Simulation summary

According to r²SCAN and r²SCAN+rVV10, CuMgInTe$_{3}$ (Cm, monoclinic) (remark: signs depend on the cell's orientation) has an EO coefficient r23 of -5.84 pm/V, an EO coefficient r42 of -5.67 pm/V, an EO coefficient r11 of -4.69 pm/V, an EO coefficient r21 of 4.63 pm/V, an EO coefficient r62 of 4.57 pm/V and an EO coefficient r31 of 3.82 pm/V. According to r2SCAN, strontium hydroxychloride (P6$_{3}$mc, hexagonal) (remark: signs depend on the cell's orientation) has an EO coefficient r33 of -2.80 pm/V, an EO coefficient r13 of 0.46 pm/V and an EO coefficient r51 of 0.21 pm/V. According to r²SCAN and r²SCAN+rVV10, BaAu$_{2}$GeSe$_{2}$S$_{2}$ (C2, monoclinic) (remark: signs depend on the cell's orientation) has an EO coefficient r61 of -4.15 pm/V, an EO coefficient r43 of 3.75 pm/V, an EO coefficient r12 of -3.71 pm/V, an EO coefficient r63 of 3.41 pm/V, an EO coefficient r32 of 1.57 pm/V and an EO coefficient r52 of 1.24 pm/V. According to r²SCAN and r²SCAN+rVV10, BaCu$_{2}$SnSeS$_{3}$ (P1, triclinic) (remark: signs depend on the cell's orientation) has an EO coefficient r31 of -0.69 pm/V, an EO coefficient r61 of 0.62 pm/V, an EO coefficient r23 of 0.40 pm/V, an EO coefficient r53 of 0.40 pm/V, an EO coefficient r12 of 0.33 pm/V and an EO coefficient r42 of 0.24 pm/V. According to r²SCAN and r²SCAN+rVV10, KLaGeS$_{4}$ (P2$_{1}$, monoclinic) (remark: signs depend on the cell's orientation) has an EO coefficient r41 of 0.16 pm/V and an EO coefficient r63 of -0.06 pm/V. At the r²SCAN and r²SCAN+rVV10 level, CdS (R3m) (remark: signs depend on the cell's orientation) shows an EO coefficient r33 of -3.31 pm/V, an EO coefficient r13 of 1.70 pm/V, an EO coefficient r51 of 1.67 pm/V and an EO coefficient r22 of 1.30 pm/V. According to r2SCAN, ordered AgCd$_{0.5}$Zn$_{1.5}$GaS$_{4}$ (P1, triclinic) (remark: signs depend on the cell's orientation) has an EO coefficient r11 of -2.74 pm/V, an EO coefficient r31 of 1.30 pm/V, an EO coefficient r21 of 1.27 pm/V, an EO coefficient r62 of 1.23 pm/V, an EO coefficient r53 of 1.15 pm/V and an EO coefficient r23 of -0.32 pm/V. At the r2SCAN level, SrSnN$_{2}$ (I$\bar{4}$2d, tetragonal) (remark: signs depend on the cell's orientation) shows an EO coefficient r63 of -3.32 pm/V and an EO coefficient r41 of -1.86 pm/V.